YInN2 (space group No. 65) was studied in PET-OMat-S (machine-learned potential), where its cell volume V (32 atoms) equals 445.5 Å³.